DFT results

## Mg3Zn3S2Se4 in Cm, on the lattice of Cd3Zn3S2Se4
PBEsol results
lowest optical phonon frequency at Γ (imaginary shown as negative): 53.04 cm-1
⟨ε∞⟩: 5.657
mean long-wavelength refractive index: 2.378